DFT results

Within PBEsol+DMFT, Ge2 Mo1 Si4 Ta2 (space group C2) is found to have a Sommerfeld parameter γ of 6.120 mJ/(mol K²). The (10-10) face of WCo₅ intermetallic (space group P-62m) (t_film = 15.1 Å) was studied in PBEsol+DMFT, where its Sommerfeld parameter γ equals 60.54 mJ/(mol K²). Ti₆AgAu intermetallic (space group Pm-3) was studied in PBEsol+DMFT, where its Sommerfeld parameter γ equals 23.000 mJ/(mol K²). Within PBEsol+DMFT, NbNi₂ intermetallic (space group I4/mmm) is found to have a Sommerfeld parameter γ of 4.608 mJ/(mol K²). NiAs-type titanium(II) telluride (TiTe) (3 GPa) was studied in PBEsol+DMFT, where its Sommerfeld parameter γ equals 5.340 mJ/(mol K²). Within PBEsol+DMFT, B2 Fe2 N3 Y3 (space group I4/mmm) is found to have a Sommerfeld parameter γ of 23.49 mJ/(mol K²). The (110) surface of Ni8Sb (space group I4/mmm) (10.6 Å film) was studied in PBEsol+DMFT, where its Sommerfeld parameter γ equals 110.25 mJ/(mol K²). Within PBEsol+DMFT, CoAu₃Ta₄ intermetallic (space group P-3m1) is found to have a Sommerfeld parameter γ of 13.760 mJ/(mol K²). Ni2ZnAl2 (space group P-3m1) was studied in PBEsol+DMFT, where its Sommerfeld parameter γ equals 5.190 mJ/(mol K²). Within PBEsol+DMFT, Hf₃Ti₃In₂ intermetallic (space group Pmm2) is found to have a Sommerfeld parameter γ of 17.728 mJ/(mol K²). Within PBEsol+DMFT, C4 Cr7 O4 V1 (space group Cm) is found to have a Sommerfeld parameter γ of 88.64 mJ/(mol K²). Within PBEsol+DMFT, Mo2Al3 (space group Fdd2) (on the lattice of Nb2Al3) is found to have a Sommerfeld parameter γ of 9.820 mJ/(mol K²).